[HSE06 + spin-orbit coupling] Cu2ZnSiSe4 (I-42m), holes: Seebeck coefficient at 600 K (doping 1e+18 per cm³) = 614 μV/K, Seebeck coefficient at 600 K (doping 1e+19 per cm³) = 418 μV/K, Seebeck coefficient at 600 K (doping 1e+20 per cm³) = 239 μV/K, Seebeck coefficient at 600 K (doping 1e+21 per cm³) = 116 μV/K
[HSE06 + spin-orbit coupling] InAsSe (Pnma): undoped Seebeck coefficient (b, 600 K) = -763 μV/K, undoped Seebeck coefficient (b, 900 K) = -516 μV/K, undoped Seebeck coefficient (c, 900 K) = -272 μV/K
[r²SCAN] YNb2Co2 intermetallic (I4/mmm): bulk modulus = 139 GPa
[DFT-LDA] In2Al3As3P2 (R3m): mean electron mass = 0.09 electron masses
[r2SCAN+U] LiBaPuO5 (lithium barium plutonium oxide) (C2/c): quadrupole coupling size (Ba) = 117 MHz, highest NQR line (Ba) = 59.0 MHz
[GGA-PBEsol] YSc2InN4 (yttrium scandium indium nitride) (Cmmm): lowest optical phonon at the zone centre (negative if imaginary) = 115.0 cm⁻¹
[r²SCAN] CuInxRh1−xO2 (x = 0.733) (R-3m), configurationally random alloy: mean nearest neighbour distances (In–O) = 2.18 Å, mean nearest neighbour distances (Rh–O) = 2.07 Å
[r2SCAN+rVV10] CsGe2Br5(2-21) surface (P1) (remark: perhaps lowered by a distortion): surface energy = 0.23 J/m²
[r²SCAN] La2Ni4AsP3 (P-4m2): states at the Fermi level = 0.38 per eV per atom
[r²SCAN] Sc2GaAl2 intermetallic (Amm2): elastic constant (C11) = 130 GPa, elastic constant (C12) = 58.0 GPa, elastic constant (C13) = 52.0 GPa, elastic constant (C22) = 168 GPa, elastic constant (C23) = 55.2 GPa, elastic constant (C33) = 164 GPa
[r²SCAN] Ca3Ru4Sn4 (I-43m): volume = 23.2 Å³ per atom
[r²SCAN] Ba3Tm4O9 (barium thulium oxide) (R32): isochoric specific heat at 298 K = 0.277 J/(g K)
[HSE] orthorhombic Cu3AsS4(110) surface, CuS-terminated, with CuS and CuS beneath, from the bulk band edges: surface ionization energy = 5.41 eV
[r2SCAN+rVV10] amorphous Ge27In7Se36Te30 (remark: a learned potential made the glass): density = 4.996 g/cm³, Young's modulus = 21.2 GPa, mean coordination = 2.80, mean bond length = 2.566 Å, formation energy = -0.143 eV/atom
[r²SCAN] Ca2CuSn2 intermetallic (C2/m): reflectance (450 nm) = 51 %, reflectance (550 nm) = 49 %, reflectance (633 nm) = 52 %, reflectance (650 nm) = 51 %
[r2SCAN+rVV10] fcc Cu(110) with a hexagonal Mn5Ge3(10-10) overlayer: work of separation = 2.48 J/m², shortest distance across = 2.34 Å, contact potential = 0.281 eV
[r²SCAN] SmTaO4 (C2/c): nearest neighbours (Ta–O) = 1.86 Å, nearest neighbours (Sm–O) = 2.36 Å
[r2SCAN+rVV10] La4Bi2SbSe (P2/m): field gradient Vzz (Sb) = 1.75 ×10²¹ V/m², field gradient's asymmetry (Sb) = 0.72, quadrupole coupling size (Sb) = 23.0 MHz, highest NQR line (Sb) = 6.36 MHz, field gradient Vzz (Se) = 1.73 ×10²¹ V/m², field gradient's asymmetry (Se) = 0.28
[r2SCAN+rVV10] C6H18Cl4MnN2 (P21/c): computed band gap = 3.66 eV
[PET-MAD-S 1.6 (machine-learned potential)] Ga2AlN2P (P63mc): bulk modulus = 142 GPa
[r²SCAN] Sc3AsS (Pnma): log moment slope with log volume = 1.22, hydrostatic bulk modulus = 87.4 GPa
[r²SCAN] Cr2Pd9Cu intermetallic (P4/mmm): resistivity times mean free path along worst axis = 13.7 ×10⁻¹⁶ Ω m²
[r2SCAN+rVV10 with HSE06 band edges] In(101)–1L GeS interface (remark: this method failed a lab check: a barrier's change between two contacts, against spectra): electron barrier = 0.852 eV, hole barrier = 1.547 eV
[r2SCAN+U] LiMn(PO4)F (P-1): volume = 10.8 Å³ per atom